{"formula": "ZrCoSbO6", "sg": "P42nm", "xc": "r2SCAN+U", "electron density of states mass [m_e]": 18, "effective density of conduction states at 300 K [per cm³]": 1.9e+21, "distance to the next conduction band of its spin [eV]": 0.00, "hole mass [m_e]": 1.9, "hole density of states mass [m_e]": 1.8, "effective density of valence states at 300 K [per cm³]": 6.3e+19}